tetragonal Rh2ThZn (#123), spin-orbit: if heavy | the bands' velocities (r²SCAN, with PBEsol's spin-orbit correction) | Drude plasma frequency from r2SCAN, SOC-corrected where applicable: 3.19 eV
VIr5 (Cmmm) | the bands' velocities (r²SCAN, with PBEsol's spin-orbit correction) | Drude plasma frequency from r2SCAN, SOC-corrected where applicable: 5.11 eV